{"compound": "potassium magnesium arsenide (KMg₄As₃)", "space_group": "P4/mmm", "method": "HSE06", "theoretical minimum direct band gap [eV]": 1.87, "theoretical band-gap energy (incl. SOC) [eV]": 1.59}
{"compound": "intermetallic VPd₂Cu", "space_group": "I4/mmm", "method": "r2SCAN", "elastic shear modulus [GPa]": 78.7, "modulus of elasticity [GPa]": 205, "Poisson's ratio ν": 0.30, "density [g/cm³]": 9.87, "bulk modulus B [GPa]": 173, "universal elastic anisotropy index": 0.98}
{"compound": "BaPd(010) (Cmcm)/LaAlO₃(110) (Pm-3m) junction", "method": "r²SCAN+rVV10", "smallest cross-interface atomic separation [Å]": 2.54, "interface dipole (ID) [eV]": -0.64}
{"compound": "rubidium molybdenum tungsten chloride (Rb₂MoWCl₁₂)", "space_group": "R-3m", "system": "under biaxial strain of +4.5% in the (0001) plane", "method": "r2SCAN", "lattice parameter a [Å]": 9.964, "lattice parameter c [Å]": 16.92, "density [g/cm³]": 3.000, "avg. NN distance rNN [Å]": 2.469, "minimum distance from Cl to its nearest neighbors [Å]": 2.319, "longest Cl–X distance (X = first-shell neighbor) [Å]": 2.358}
{"compound": "Y₄BiAsTe₂", "space_group": "P2/m", "method": "r²SCAN+rVV10", "N_4d(EF) of Y in states/(eV·Y atom)": 0.69, "N_6s(EF) of Bi in states/(eV·Bi atom)": 0.004, "N_6p(EF) of Bi in states/(eV·Bi atom)": 0.097, "N_4s(EF) of As in states/(eV·As atom)": 0.006, "N_4p(EF) of As in states/(eV·As atom)": 0.060, "N_5s(EF) of Te in states/(eV·Te atom)": 0.005}
{"compound": "Zn₃As₂O₆ (zinc orthoarsenite)", "space_group": "Pbam", "system": "V_O⁰ defect, Wyckoff 8i, x = 0.09, y = 0.9, z = 0.33, oxygen-rich growth", "method": "r2SCAN", "energy of formation [eV]": 4.24}
{"compound": "intermetallic Sr₃Zn₈In₃", "space_group": "Immm", "method": "r2SCAN", "imaginary dielectric function ε2 (interband only) at 3 eV": 7.9, "imaginary dielectric function ε2 (interband only) at 5 eV": 4.2}
{"compound": "BaIrF₆ (barium hexafluoroiridate(IV))", "space_group": "R-3", "method": "r2SCAN", "theoretical minimum direct band gap [eV]": 0.60}
{"compound": "SiTe (silicon monotelluride)", "space_group": "C2", "lab value": "SiTe (amorphous): optical gap 1.24 eV (mobility edge to mobility edge transition, pump-probe reflectivity)", "method": "LDA", "theoretical bandgap [eV]": 0.16}
{"compound": "ZnP₂S₆", "space_group": "C2/c", "system": "Sᵢ defect", "method": "r²SCAN with HSE06 band edges", "remark": "further charges may be stable", "zero-phonon line for hole capture in charge state -1 [eV]": 2.27, "reorganization energy for hole capture by the q = -1 defect [eV]": 0.89, "mean energy of the phonons coupled to hole capture by a centre of charge -1 [meV]": 25, "lower bound on the HR factor for hole capture at charge -1": 34.9, "classical hole capture barrier (q = -1) [eV]": 0.54, "PL peak position for radiative hole capture by the -1 charge state [eV]": 1.38}
{"compound": "LuCuSi", "space_group": "P63/mmc", "system": "(10-12) surface, ending in CuSi over 2 Lu", "method": "r2SCAN", "isotropic surface stress f (tensile positive) [N/m]": 1.5}
{"compound": "intermetallic Zr₈Pd", "space_group": "I4/mmm", "system": "with the lattice vectors of Ta₈Pd", "method": "PET-MAD-S 1.6 (machine-learned potential)", "wavenumber of the lowest-lying optical phonon at the Brillouin zone centre (negative if imaginary) [cm^-1]": 44.76}
{"compound": "intermetallic LaYPd₄Sn₂", "space_group": "R-3m", "method": "r2SCAN", "imaginary dielectric function ε2 (interband only) at 0.5 eV": 36, "imaginary dielectric function ε2 (interband only) at 0.75 eV": 26, "imaginary dielectric function ε2 (interband only) at 1 eV": 16, "imaginary dielectric function ε2 (interband only) at 1.25 eV": 13, "imaginary dielectric function ε2 (interband only) at 1.5 eV": 11, "imaginary dielectric function ε2 (interband only) at 2 eV": 10}
{"compound": "intermetallic Mg₄Pd", "space_group": "I4₁/a", "method": "r2SCAN", "optical reflectivity R at 450 nm [%]": 83, "optical reflectivity R at 550 nm [%]": 86, "optical reflectivity R at 633 nm [%]": 86, "optical reflectivity R at 650 nm [%]": 86}
{"compound": "W₂Te₃Se", "space_group": "Pm", "method": "r²SCAN+rVV10", "1D u_rms(W) at 298 K [Å]": 0.076, "1D u_rms(Te) at 298 K [Å]": 0.085, "1D u_rms(Se) at 298 K [Å]": 0.086}
{"compound": "intermetallic Nb₂W₈Mo", "space_group": "C2/m", "system": "(100) face, d_slab = 15.6 Å", "method": "r²SCAN+SOC", "work function φ [eV]": 3.83}
{"compound": "CdSnAsSb", "space_group": "R3m", "system": "(11-20) face, d_slab = 6.7 Å", "method": "PBEsol", "remark": "doubtful", "work function φ [eV]": 4.85}
{"compound": "rubidium sodium selenide (Rb₃NaSe₂)", "space_group": "Ibam", "method": "r²SCAN+rVV10", "Rb 4p orbital occupancy per atom": 6.0, "Rb 4p-band center vs. VBM (occupied states) [eV]": -10.86, "Se 4p orbital occupancy per atom": 5.4, "Se 4p-band center vs. VBM (occupied states) [eV]": -0.43}
{"compound": "CuMgBeAlS₄", "space_group": "P2₁/c", "method": "r2SCAN", "elastic shear modulus [GPa]": 29, "modulus of elasticity [GPa]": 76}
{"compound": "chalcostibite copper antimony disulfide", "system": "(001) face, top layer Sb, then S", "method": "r²SCAN+rVV10", "offset of occupied surface levels above the VB edge [eV]": 0.11, "energy separation of unfilled surface states below the conduction-band bottom [eV]": 0.10, "isotropic surface stress f (tensile positive) [N/m]": 0.1}
{"compound": "BaZnSiO4", "space_group": "P63", "method": "r2SCAN", "Bader volume averaged over Ba sites [Å³]": 25.0, "Bader volume averaged over Zn sites [Å³]": 11.0, "Bader volume averaged over Si sites [Å³]": 2.8, "Bader volume averaged over O sites [Å³]": 16.3}
{"compound": "cesium barium vanadium chloride (CsBa₂VCl₈)", "space_group": "P2/m", "method": "r²SCAN+U+rVV10", "300 K effective density of valence-band states NV [cm^-3]": 2.9e+20, "spacing between the uppermost valence band and the next one of like spin [eV]": 0.01, "energy separation between the spin-up and spin-down valence-band maxima [eV]": 0.17}
{"compound": "strontium iron rhodium germanide (SrFeRhGe₂)", "space_group": "I-4m2", "method": "r2SCAN", "Bader volume averaged over Sr sites [Å³]": 17.9, "Bader volume averaged over Fe sites [Å³]": 14.1, "Bader volume averaged over Rh sites [Å³]": 20.6, "Bader volume averaged over Ge sites [Å³]": 20.8}
{"compound": "intermetallic La₅Pt₂In", "space_group": "I4/mcm", "method": "r2SCAN", "theoretical band-gap energy (incl. SOC) [eV]": 0.00}
{"compound": "amorphous Y2O3", "system": "Yb on Y's site, mean over sites", "method": "r2SCAN", "remark": "the same calculation in HSE06 failed its lab check; a learned potential made the glass", "donor level (1+/0) above Ev [eV]": 0.12, "acceptor level (0/1−) above Ev [eV]": 3.13}
{"compound": "copper germanide (Cu₅Ge)", "space_group": "Cmmm", "system": "(100) face, d_slab = 5.5 Å", "method": "HISS", "remark": "doubtful: it includes the strain energy of another functional's geometry", "surface energy γ [J/m²]": 1.34}
{"compound": "Hg2ZnTe3", "space_group": "Cc", "method": "r2SCAN", "a-axis lattice thermal conductivity at 300 K (r2SCAN, phonon BTE) [W/m-K]": 0.79, "r2SCAN lattice thermal conductivity κL in the b direction at 300 K from the phonon Boltzmann equation [W/m-K]": 0.61, "lattice thermal conductivity along the c axis at 300 K (BTE, r2SCAN) [W/m-K]": 0.77, "phonon mean-free-path at a normalised accumulated thermal conductivity of 0.5 at 300 K (Peierls–Boltzmann equation, r²SCAN) [nm]": 68.4, "r2SCAN-BTE orientationally averaged lattice thermal conductivity at 300 K in the isotopically pure limit [W/m-K]": 0.73, "four-phonon scattering rate of heat-carrying phonons normalized to their total rate at 300 K (Boltzmann equation, r2SCAN functional) [%]": 31.8}
{"compound": "Ge6SSe2Te3", "space_group": "C2/m", "system": "at 1.5 GPa", "method": "r2SCAN", "longest Se–X distance (X = first-shell neighbor) [Å]": 2.830, "volumetric change [%]": -2.482}
{"compound": "KSbB₂O₆", "space_group": "Cc", "method": "r2SCAN", "ε(0)": 7.1}
{"compound": "51HfO₂-40ZrO₂-9SrO glass (mol%)", "method": "r²SCAN+rVV10", "remark": "a learned potential made the glass", "Cahill minimum lattice thermal conductivity at 300 K [W/m-K]": 0.94, "high-temperature k_min from the Cahill model [W/m-K]": 1.1, "vL [km s⁻¹]": 5.11, "shear sound velocity [km s⁻¹]": 2.66}
{"compound": "gold silver chloride (AuAgCl₆)", "space_group": "P312", "system": "[0001], [1-100] shear strain component = +1.12%", "method": "GLLB-SC", "theoretical bandgap [eV]": 0.49}
{"compound": "Mg2AgSn2", "space_group": "Cmmm", "method": "r2SCAN", "remark": "elastically unstable", "elastic constant C11 [GPa]": 79.2, "elastic constant C12 [GPa]": 53.8, "elastic constant C13 [GPa]": 34.0, "elastic constant C22 [GPa]": 75.8, "elastic constant C23 [GPa]": 36.9, "elastic constant C33 [GPa]": 83.6}